DFT results

Crystal; Symmetry; Case; Theory; Remark; Result; lab value
vanadium(III) oxide chloride (VOCl); C2/m; -; rVV10; -; enthalpy of formation -1.90 eV atom⁻¹; VOCl (Pmmn): formation enthalpy -138.4 kcal/mol, or -2.001 eV/atom (298 K)
As1 Cu3 O4; I-42m; -; r2SCAN; -; enthalpy of formation -0.72 eV atom⁻¹; -
rubidium hexachloroplatinate(IV) (Rb2PtCl6); Fm-3m; Sr substituting for Rb; r2SCAN+rVV10 with HSE06 band edges; further charges may be stable; "unpaired electron number in the q = +1 state 0.00; unpaired electron number in the q = 0 state 1"; -
B1 magnesia; -; oxygen divacancy; PBE0; -; "(4+/3+) defect level above the top of the valence band 2.04 eV; (3+/2+) defect level above the top of the valence band 2.71 eV; (2+/+) defect level above the top of the valence band 3.48 eV; (+/0) defect level above the top of the valence band 4.41 eV"; -